r2SCAN meta-GGA run on AuCu3-type LaPd₃ finished: phonon energy at 50% accumulation of the 77 K electrical resistivity = 11 meV
r2SCAN meta-GGA run on Li5Tl2 [R-3m] finished: phonon energy at 50% accumulation of the 77 K electrical resistivity = 5.4 meV
r2SCAN meta-GGA run on Ti₂MnPt [P4/mmm] finished: phonon energy at 50% accumulation of the 77 K electrical resistivity = 9.3 meV
r2SCAN meta-GGA run on Cu₃Si (tricopper silicide) [I4/mmm] finished: phonon energy at 50% accumulation of the 77 K electrical resistivity = 16 meV
r2SCAN meta-GGA run on Nb3Ga2 [P4/mbm] finished: phonon energy at 50% accumulation of the 77 K electrical resistivity = 16 meV
r2SCAN meta-GGA run on A7 elemental phosphorus finished: phonon energy at 50% accumulation of the 77 K electrical resistivity = 14 meV
r2SCAN meta-GGA run on LaCuSi [P63/mmc] finished: phonon energy at 50% accumulation of the 77 K electrical resistivity = 12 meV
r2SCAN meta-GGA run on Sc₅AsSe₄ [Immm] finished: phonon energy at 50% accumulation of the 77 K electrical resistivity = 13 meV
r2SCAN meta-GGA run on YAlC [Cmcm] finished: phonon energy at 50% accumulation of the 77 K electrical resistivity = 18 meV
PBEsol + spin-orbit coupling run on MgPtZn₂ [I4/mmm] finished: phonon energy at 50% accumulation of the 77 K electrical resistivity = 9.7 meV
r2SCAN meta-GGA run on TaRu₃ [Pm-3m] finished: phonon energy at 50% accumulation of the 77 K electrical resistivity = 15 meV